Ca₃Mg₄Y₂ (P3̄m1, no. 164), (101̄1) surface, 12.9 Å thick by HISS (remark: doubtful: it includes the strain energy of another functional's geometry) => γ_surf 0.78 J m-2